Calculated properties

## Sr5Cu in P4/mmm
DFT-LDA results
conventional cell volume (6 atoms): 226.4 Å³

## MnPtNi4 in P2/m
PET-OMat-S (machine-learned potential) results
conventional cell volume: 72.22 Å³
number of atoms in the cell: 6
volume per atom: 12.04 Å³